Within r2SCAN+U, NiSn(BO3)2 (#148) is found to have a Curie Weiss temperature of 1.9 K.
As measured, CS2 (Cmce) at ambient pressure has a density of 1.554 g/cm³. CS2 (#60) (at 6 GPa) was studied in r2SCAN+D3(BJ), where its lattice constant a equals 5.288 Å, its lattice constant b equals 6.782 Å, its lattice constant c equals 6.310 Å, its density equals 2.235 g/cm³, its mean distance to the nearest neighbour equals 1.545 Å and its mean distance from the S site to its first shell of neighbours equals 1.545 Å.
Within r2SCAN, Y2RuAg (#123) is found to have a reflectance (450 nm) of 45 %, a reflectance (550 nm) of 51 %, a reflectance (633 nm) of 53 % and a reflectance (650 nm) of 54 %.
ZrSn3F10 (#63) was studied in r2SCAN+rVV10 (remark: has imaginary modes; without LO-TO splitting), where its top optical phonon equals 573 cm⁻¹.
Within r2SCAN, Ca2Pd4GeSi (P-3m1) is found to have an interband ε2 (0.5 eV) of 40, an interband ε2 (0.75 eV) of 18, an interband ε2 (1 eV) of 9.0, an interband ε2 (1.25 eV) of 12, an interband ε2 (1.5 eV) of 7.8 and an interband ε2 (2 eV) of 3.8.
ScCuIn2 (#63) was studied in r2SCAN, where its electrons per atom (filled shells, Sc 3d) equals 1.8, its band centre from the Fermi level (filled shells, Sc 3d) equals -1.74 eV, its electrons per atom (filled shells, Cu 3d) equals 9.7, its band centre from the Fermi level (filled shells, Cu 3d) equals -3.65 eV, its electrons per atom (filled shells, In 5s) equals 1.1 and its band centre from the Fermi level (filled shells, In 5s) equals -6.29 eV.
YScPt4In2 (P-6m2) was studied in r2SCAN, where its field gradient Vzz (Y) equals -4.22 ×10²¹ V/m², its field gradient's asymmetry (Y) equals 0.00, its field gradient Vzz (Sc) equals -2.23 ×10²¹ V/m², its field gradient's asymmetry (Sc) equals 0.00, its quadrupole coupling size (Sc) equals 11.9 MHz and its highest NQR line (Sc) equals 2.54 MHz.
Within r2SCAN, CaScP (#139) is found to have a site moments (Ca) of 0.03 μB and a site moments (Sc) of 0.41 μB.
Ti substituting for Ta in Cu6TaNbSe8 (#216) (growth conditions most conducive to defect formation) was studied in r2SCAN with HSE06 band edges (remark: further charges may be stable), where its formation energy with Fermi level in mid gap equals -0.32 eV.
The (100) surface of CaTeO3 (P21) was studied in r2SCAN, where its surface energy equals 0.2 J/m².
Cu2CrS4 (#111) was studied in r2SCAN+rVV10 and r2SCAN, where its electron Frohlich coupling equals 0.260, its electron polaron binding equals 10 meV, its electron polaron mass equals 2.3 m_e, its hole Frohlich coupling equals 0.198, its hole polaron binding equals 7.4 meV and its hole polaron mass equals 0.84 m_e.
As measured, LiAl3 (Pm-3m) has a = 4.01 Å (δ' (L1_2), precipitate in Al-Li alloys). δ′-LiAl3 (Pm-3m) was studied in r2SCAN+D3, where its lattice constant a equals 3.972 Å.
PrNi4Cd (#216) was studied in r2SCAN, where its elastic constant (C11) equals 195 GPa, its elastic constant (C12) equals 103 GPa and its elastic constant (C44) equals 61.4 GPa.
Within r2SCAN, Ca3GaSn3 (#12) is found to have an elastic constant (C46) of -9.9 GPa.
Ru substituting for Nb in ferroelectric LiNbO3 (#161) was studied in HSE06 (remark: further charges may be stable), where its zero phonon line (hole capture at charge -1) equals 2.89 eV, its relaxation energy (hole capture at charge -1) equals 0.87 eV, its mean phonon energy (hole capture at charge -1) equals 84 meV, its lower bound on the Huang Rhys factor (hole capture at charge -1) equals 10.2, its classical barrier to nonradiative capture (hole capture at charge -1) equals 1.18 eV and its emission peak if radiative (hole capture at charge -1) equals 2.02 eV.
Within r2SCAN+rVV10, C14H13N5O5 (#2) is found to have an energy above hull of 346 meV/atom, a cohesive energy of 4.94 eV/atom and a density of 1.56 g/cm³.
Within r2SCAN+rVV10, C7H19Cl2IrOP2 (#7) is found to have a nearest neighbours (H–C) of 1.09 Å, a nearest neighbours (C–O) of 1.15 Å, a nearest neighbours (Ir–H) of 1.57 Å, a nearest neighbours (C–P) of 1.81 Å and a nearest neighbours (Ir–Cl) of 2.42 Å.
Within r2SCAN+DMFT at 600 K with a fixed double counting, L21 Cu2MnAl is found to have a magnetic ions' share of the states at the poorer edge of the gap by DMFT, taken as 0 if there is no gap or a wide band sets it of 0.00 % and a mean lasting moment of the Mn atoms by DMFT of 3.20 μB.
Within r2SCAN+rVV10, CuGaTeSe (#9) is found to have a mean phonon frequency (Cu) of 127 cm-1, a mean phonon frequency (Ga) of 168 cm-1, a mean phonon frequency (Te) of 124 cm-1 and a mean phonon frequency (Se) of 161 cm-1.
KBaHg6 (#187) was studied in r2SCAN, where its unscreened plasma energy of free electrons equals 3.80 eV, its least unscreened plasma energy over polarisations equals 3.56 eV, its lowest plasmon equals 2.22 eV, its width of clear window above plasmon equals 0.00 eV, its plasmonic quality −ε1/ε2 at 633 nm equals 0.97 and its sunlight absorbed by an opaque piece equals 39 %.
Within TASK, C3H5AuFN (#11) is found to have a mean electron mass of 2.99 electron masses.
TiRh5In4 (#123) was studied in r2SCAN, where its mean Bader basin volume (Ti) equals 9.1 Å³, its mean Bader basin volume (Rh) equals 18.3 Å³ and its mean Bader basin volume (In) equals 15.2 Å³.
Within r2SCAN, the (001) surface of FeCo3Ga4 (P4/mmm) (ending in half a plane of Fe over Ga) is found to have a moment within spheres of topmost atoms (Fe) of 2.92 μB and a moment within spheres of topmost atoms (Co) of 0.89 μB.
EuFe4Cm3O12 (#6) was studied in r2SCAN+U, where its site moments (Eu) equals 6.00 μB.
K2PrCl5 (#62) was studied in r2SCAN+rVV10, where its electron mass (along a) equals 1.9 m_e, its electron mass (along b) equals 4.3 m_e and its electron mass (along c) equals 7.9 m_e.
MoC4O4F6 (#2) was studied in r2SCAN+U+rVV10, where its field gradient Vzz (Mo) equals -4.11 ×10²¹ V/m², its field gradient's asymmetry (Mo) equals 0.90, its quadrupole coupling size (Mo) equals 2.19 MHz and its highest NQR line (Mo) equals 0.587 MHz.
Rb3CdFe2F9 (#5) was studied in r2SCAN+U, where its energy of formation equals -2.8 eV per atom.
Within r2SCAN+rVV10, Cs6Au3ICl2 (#12) is found to have an electrons per atom (filled shells, Cl 3p) of 5.8 and a band centre from the valence band top (filled shells, Cl 3p) of -1.76 eV.
Na2BaPtO4 (I-4m2) was studied in PBEsol, where its volume equals 15 Å³ per atom.
An isolated sheet of Mo2STe3 (#12) (number of layers: 2) was studied in HISS+SOC, where its surface electron affinity equals 3.7 eV.
Within r2SCAN+rVV10, Sr6As3P (#14) is found to have an electrons per atom (filled shells, As 4s) of 1.8, a band centre from the valence band top (filled shells, As 4s) of -8.85 eV, an electrons per atom (filled shells, As 4p) of 4.9, a band centre from the valence band top (filled shells, As 4p) of -0.75 eV, an electrons per atom (filled shells, P 3p) of 5.0 and a band centre from the valence band top (filled shells, P 3p) of -0.90 eV.
Within PBEsol, keatite (SiO2) (uniaxially strained by -3% along [110]) is found to have an energy relative to the unstrained cell of 2.676 meV/atom and a uniaxial stress, positive in tension of -1.884 GPa.